Compound & Symmetry & System & Theory & Remark & Result \\
\hline
triclinic La6CrGe2S14 & P1, #1 & - & r2SCAN meta-GGA & - & VBM-referenced center of mass of the occupied Ge 4s partial DOS -11.34 eV; 4p orbital population per Ge atom (occupied states) 2.1; 3p orbital population per S atom (occupied states) 4.6; VBM-referenced center of mass of the occupied S 3p partial DOS -3.50 eV \\
trigonal Cd3Zn3SeTe5 & P3m1, #156 & - & r2SCANh & - & theoretical bandgap energy 1.28 eV \\
orthorhombic hafnium pentatelluride & Cmcm, #63 & - & r2SCAN meta-GGA & - & magnetic moment 0.00 Bohr magnetons per atom \\
a-Ge–Sb–Te–Se (28 at.% Ge, 16 at.% Sb, 29 at.% Te and 27 at.% Se) & - & - & r2SCAN+rVV10 & a learned potential made the glass; its conductivities tend to be high & Cahill-Pohl lower limit to the thermal conductivity at 300 K 0.27 W/m·K; Cahill-Pohl minimum thermal conductivity at high temperature 0.28 W/m·K; longitudinal elastic wave speed 2.35 km/s; vT 1.29 km/s \\
tetragonal Mg2Cd3Se5 & I-4m2, #119 & Cd monovacancy (V_Cd), Wyckoff 4e, x = 0, y = 0, z = 0.2 & r2SCAN+rVV10 with HSE06 band edges & - & emission linewidth at 300 K for electron capture by the -1 charge state 0.38 eV \\
Cs2Ba3Cu2Sb2S10 & C2/m & P on S's site, site 8j at 0.06 0.14 0.74 & DD-RSH-CAM & further charges may be stable & donor level (+/0) above Ev 0.54 eV; donor level (+/0) below Ec 2.55 eV; acceptor level (0/−) above Ev 1.83 eV; acceptor level (0/−) below Ec 1.26 eV; transition level (−/3−) above Ev 2.52 eV; transition level (−/3−) below Ec 0.57 eV \\
trigonal Rb3Er(PO4)2 & P-3m1, #164 & hole carriers & r2SCAN with spin–orbit coupling & The holes are so heavy that they may hop rather than move in bands, which the calculation assumes & Seebeck coefficient at 300 K and a carrier concentration of 1e+18 cm⁻³ 794 μV/K; Seebeck coefficient at 300 K and a carrier concentration of 1e+19 cm⁻³ 596 μV/K; Seebeck coefficient at 300 K and a carrier concentration of 1e+20 cm⁻³ 398 μV/K; Seebeck coefficient at 300 K and a carrier concentration of 1e+21 cm⁻³ 201 μV/K \\
tetragonal Li8N2Te & I41md, #109 & CB electrons & HSE06 with spin–orbit coupling & - & Seebeck coefficient at 600 K and a carrier concentration of 1e+18 cm⁻³ -674 μV/K; Seebeck coefficient at 600 K and a carrier concentration of 1e+19 cm⁻³ -476 μV/K; Seebeck coefficient at 600 K and a carrier concentration of 1e+20 cm⁻³ -280 μV/K; Seebeck coefficient at 600 K and a carrier concentration of 1e+21 cm⁻³ -104 μV/K \\
monoclinic Co4Ni3Ag & P2/m, #10 & - & OFR2 & - & magnetic moment 1.11 Bohr magnetons per atom \\
trigonal Ba2Zn2O2TeSe & P3m1, #156 & hole carriers & HSE06 with spin–orbit coupling & - & Seebeck coefficient at 600 K and a carrier concentration of 1e+18 cm⁻³ 483 μV/K; Seebeck coefficient at 600 K and a carrier concentration of 1e+19 cm⁻³ 285 μV/K; Seebeck coefficient at 600 K and a carrier concentration of 1e+20 cm⁻³ 98 μV/K \\
alpha-cadmium diphosphide & - & - & r2SCAN meta-GGA & - & EFG Vzz (Cd) -5.57 ×10²¹ V/m²; Cd-site field-gradient asymmetry parameter 0.40 \\
triclinic Na6Be8O11(100) surface & P-1, #2 & 2 Be termination above Be, from the bulk band edges & r2SCAN meta-GGA & - & surface ionization potential (IP) 5.20 eV \\
tetragonal GeSiC2 & P-4m2, #115 & at p = 8 GPa & GGA-PBEsol & without LO-TO splitting & maximum zone-center phonon frequency (no LO-TO splitting) 813 1/cm \\
HfZrPt12In2 & I4/mmm & +4.5% biaxial strain in the (110) plane & PET-MAD-S 1.6 (machine-learned potential) & - & E(ε) − E(0) 45.74 meV atom⁻¹; average in-plane normal stress (+ tensile, − compressive) 9.605 GPa \\
monoclinic SbS2 & C2/m, #12 & hole carriers & r2SCAN with spin–orbit coupling & The undoped crystal's own electrons and holes change the coefficient by 10 μV/K or more up to 10¹⁹ per cm³ at 900 K, and the second set's often at heavier doping and lower temperature too. Those values hang on the gap, and on giving electrons and holes the same relaxation time. r2SCAN usually makes a gap too narrow. HSE06 gives these bands a gap of 1.34 eV & maximum PF/τ at 300 K 32 ×10¹⁰ W/(m K² s); maximum PF/τ at 600 K 65 ×10¹⁰ W/(m K² s); maximum PF/τ at 900 K 81 ×10¹⁰ W/(m K² s) \\
BiIn0.25Sc0.75O3/Pb0.5Sr0.5SnO3 on BiIn0.25Sc0.75O3(001) & - & - & a dielectric-dependent hybrid with spin–orbit coupling & this method failed a lab check: barrier for electrons & electron barrier from the first layer into the second layer -0.489 eV \\